## V2CSn MAX phase
HISS results
computed band gap: 0.00 eV

## Ga4Pd2IrBa (R-3m)
DFT (r2SCAN) results
unscreened plasma energy of free electrons: 4.50 eV
least unscreened plasma energy over polarisations: 2.41 eV
lowest plasmon: 12.49 eV
plasmonic quality −ε1/ε2 at 633 nm: 0.12
sunlight absorbed by an opaque piece: 46 %
daylight through a 10 nm film: 36 %

## GaMnSr2O5 (Fmmm)
r2SCAN+U results
electron mass (along b): 0.39 m_e
electron mass (along a): 0.39 m_e

## Al3Ti8 (C2/m)
DFT (r2SCAN) results
mean Bader charge (Ti): 0.43 e
mean Bader charge (Al): -1.14 e

## InO (Pbca)
DFT (r2SCAN) results
Fröhlich coupling α of the electrons: 0.89
binding of the electrons' large polaron: 39.1 meV
mass of the electrons' large polaron: 0.211 mₑ
Fröhlich coupling α of the holes: 1.69
binding of the holes' large polaron: 74.2 meV
mean energy of the longitudinal polar phonons: 44 meV

## K5Te3 (I4/m)
r2SCAN+rVV10 results
mean Bader basin volume (K): 23.5 Å³
mean Bader basin volume (Te): 59.5 Å³

## dhcp FeH
DFT (r2SCAN) results
density: 6.90 g/cm³
energy above competing phases: 71 meV/atom
cohesive energy: 3.43 eV/atom
states at Fermi level: 0.47 per eV per atom

## W2CuBiO8 (P-1)
r2SCAN shifted to the HSE06 gap + SOC results
computed onset above band gap: 0.10 eV
onset of direct absorption at 10 per μm: 2.47 eV
direct absorption at 589 nm: 1.7 per μm
efficiency of an ideal solar cell 0.5 μm thick by direct absorption: 21.0 %

## VNiTe2 (Pmna)
DFT (LDA) results
net magnetic moment: 0.00 μB/atom

## Pt4Ti3Mg (R-3m)
DFT (r2SCAN) results
density: 12.26 g/cm³
mean distance to the nearest neighbour: 2.632 Å
lattice constant a: 4.471 Å
lattice constant c: 22.26 Å
mean distance from the Pt site to its 14 nearest neighbours: 2.947 Å

## VNa3OS3 (Pnma)
r2SCAN shifted to the HSE06 gap results
refractive index at long wavelengths: 2.13
electronic permittivity: 4.52
refractive index at 589 nm: 2.31
birefringence at long wavelengths: 0.276
birefringence at 589 nm: 0.413
Abbe number: 6.5

## zircon-type tantalum borate (110)/titanium dioxide (101) [P4_2/mnm]
r2SCAN+rVV10 with HSE06 band edges results
valence offset (film less substrate): -0.419 eV
conduction offset (film less substrate): 1.50 eV

## InTi2ZrC (P4/mmm)
DFT (r2SCAN) results
electrons per atom (filled shells, In 5p): 2.6
band centre from the Fermi level (filled shells, In 5p): -2.40 eV
electrons per atom (filled shells, C 2p): 3.4
band centre from the Fermi level (filled shells, C 2p): -3.59 eV

## Cs2Ba2OTe2 (I4/mmm)
DFT (r2SCAN) results
density: 4.75 g/cm³
energy above competing phases: 30 meV/atom
cohesive energy: 3.75 eV/atom

## body-centered tetragonal indium(110)/β-W(100) junction, fit 2
r2SCAN+rVV10 results
work of separation: 2.94 J/m²
shortest distance across: 2.79 Å
contact potential: -0.488 eV

## IrLaBa3O6 (R-3c)
DFT (r2SCAN) results
strongest infrared line: 423 cm-1
strongest infrared line's intensity: 2172 km/mol
total infrared intensity: 7045 km/mol
highest polar longitudinal frequency: 533 cm-1